Computed values

Formula & Space group & Functional & Remark & Result \\
\hline
PbSiC$_{2}$ & P$\bar{4}$m2 & LDA & - & cell volume 54.56 Å³; number of formula units Z 1 \\
BiSbSe3 & Pmn21 & r2SCAN+D4 & - & unit-cell volume 569.6 Å³; number of formula units Z 4 \\
Th3As5S & Pmmn & r²SCAN & - & volume of the conventional unit cell 431.5 Å³; number of atoms in the cell 18 \\
ordered In$_{0.5}$Al$_{0.5}$As$_{0.25}$Sb$_{0.75}$ & P3m1 & LC-ωPBE & - & conventional cell volume (8 atoms) 231.3 Å³; volume per atom 28.91 Å³ \\
Y$_{6}$CuSe$_{3}$S$_{2}$ & C2/m & PET-OMat-S (machine-learned potential) & - & unit cell volume 553.0 Å³; number of formula units Z 2 \\
antiperovskite Li$_{3}$HTe & - & r²SCAN & - & volume of the conventional unit cell (5 atoms) 73.90 Å³ \\
2H-YCuO2 & P63/mmc & PET-OMat-S (machine-learned potential) & - & volume of the unit cell 124.4 Å³; number of formula units Z 2 \\
RuCoCu$_{2}$Al$_{2}$ & Fmm2 & GGA-PBEsol & - & unit cell volume 307.0 Å³; number of formula units Z 4 \\
Sc$_{3}$Pd$_{2}$Ni & P4/mmm & r2SCAN+SOC & - & unit cell volume 102.6 Å³; number of atoms in the cell 6 \\
Na$_{2}$CuClBr$_{2}$ & P3m1 & GGA-PBE & - & unit-cell volume (6 atoms) 140.4 Å³; volume per atom 23.40 Å³ \\
Hf$_{3}$Zr$_{3}$PtSb$_{2}$ & P$\bar{6}$2m & GGA-PBEsol & - & conventional cell volume 189.1 Å³; number of atoms in the cell 9; volume per atom 21.02 Å³ \\
Pb$_{3}$SeTe$_{2}$ & P$\bar{3}$m1 & GGA-PBEsol & - & volume of the conventional unit cell (Z = 1) 190.1 Å³ \\
Bi$_{3}$AmRu$_{4}$O$_{14}$ & R$\bar{3}$m & r²SCAN & - & unit-cell volume (hexagonal axes, Z = 3) 825.7 Å³; volume per atom 12.51 Å³ \\
ordered Ba$_{0.5}$Sr$_{0.25}$Ca$_{0.25}$ & R3m & SevenNet-l3i5 (machine-learned potential) & - & unit cell volume (hexagonal axes, 12 atoms) 675.4 Å³ \\
Ca$_{2}$MnPtO$_{6}$ & C2/m & r2SCAN+U & - & volume of the unit cell (20 atoms) 221.0 Å³ \\
Ga$_{5}$ScN$_{6}$ & R3 & MACE-MPA-0 (machine-learned potential) & - & unit cell volume (hexagonal axes, Z = 3) 432.5 Å³ \\
ReRu & P3m1 & MACE-MPA-0 (machine-learned potential) & - & unit cell volume (10 atoms) 144.7 Å³ \\
WOSe$_{2}$ & P4/mbm & r2SCAN+rVV10 & - & unit cell volume 157.4 Å³; number of formula units Z 2 \\
Li₄TeSeS₄ & C2/m & SevenNet-l3i5 (machine-learned potential) & doubtful: it relaxed to a cell whose proportions differ from the given one's by over 8% & cell volume V 388.9 Å³; number of formula units Z 2 \\
ordered CsBr$_{0.75}$I$_{0.25}$ & Cmmm & GGA-PBEsol & - & unit-cell volume 781.3 Å³; number of atoms in the cell 16 \\
In$_{3}$AlN$_{2}$Sb$_{2}$ & Pm & MACE-MPA-0 (machine-learned potential) & - & unit cell volume 169.7 Å³; number of formula units Z 1 \\
Ba3NdInS6 & R-3c & r2SCAN+rVV10 & - & cell volume V (hexagonal axes) 1785 Å³; number of formula units Z 6 \\
K$_{2}$N$_{2}$O$_{3}$S$_{3}$ & Pm & GGA-PBEsol & - & volume of the unit cell (10 atoms) 203.2 Å³ \\
KMgSb & P4/nmm & r²SCAN & - & cell volume (Z = 2) 191.5 Å³ \\
MgYZn$_{2}$Ga & I$\bar{4}$m2 & GGA-PBEsol & - & unit-cell volume 187.6 Å³; number of formula units Z 2 \\
La2YGe & P4/mmm & PET-OMAD-S (machine-learned potential) & - & volume of the conventional unit cell (4 atoms) 105.3 Å³ \\
hcp palladium & P6$_{3}$/mmc & GGA-PBEsol & - & conventional cell volume 29.20 Å³; number of atoms in the cell 2 \\
BaCaGa$_{6}$SiGe & Amm2 & GGA-PBEsol & - & unit cell volume 423.0 Å³; number of formula units Z 2 \\
Th3O4Te2 & I4/mmm & r2SCAN+rVV10 & - & volume of the unit cell 365.8 Å³; number of atoms in the cell 18; volume per atom 20.32 Å³ \\
AlSi & P2$_{1}$/m & PET-OMat-S (machine-learned potential) & - & unit cell volume 66.67 Å³; number of atoms in the cell 4 \\
antimony(III) oxyfluoride (SbOF) & Pbcm & r2SCAN+D4 & - & cell volume 203.3 Å³; number of formula units Z 4; volume per atom 16.94 Å³ \\
ordered In$_{0.75}$Al$_{0.25}$Sb$_{0.5}$As$_{0.5}$ & R3m & HSE & - & cell volume (hexagonal axes, 24 atoms) 724.6 Å³ \\